crystal & space group & system & functional & result \\
\hline
CuNiAuO4 & Imma & at 300 K & r²SCAN+U & 50% thermal conductivity accumulation frequency at 100 nm grain size 68 cm⁻¹; 90% thermal conductivity accumulation frequency at 100 nm grain size 228 cm⁻¹ \\
Ba3B2Ti3O12 & P-62m & +1.6% biaxial strain parallel to (0001) & DFT-r2SCAN & softest optical mode frequency at q = 0 (negative if unstable) -50.60 cm⁻¹; ε_∞ (isotropic average) 4.540; orientationally averaged refractive index in the long-wavelength limit 2.131; birefringence Δn (n_e − n_o) 0.170 \\